Calculated properties

Q: What does rev-vdW-DF2 give for SeI [Aea2]?
A: The conventional cell volume is 528.1 Å³ and the number of formula units Z is 8.

Q: What does r2SCAN give for Mn5CuAu3 [Amm2]?
A: The conventional cell volume is 550.8 Å³, the number of atoms in the cell is 36 and the volume per atom is 15.30 Å³.